{"compound": "ScZrRh₂", "space_group": "Fm3̄m, no. 225", "method": "r2SCAN", "density of electronic states g(E) within roughly 0.2 eV on either side of the Fermi level [states/eV per atom]": 0.767, "mean Fermi speed [10⁵ m/s]": 4.501}
{"compound": "BiSbTe₂S", "space_group": "R3m, no. 160", "method": "r2SCAN+rVV10", "electron effective mass [m_e]": 0.13}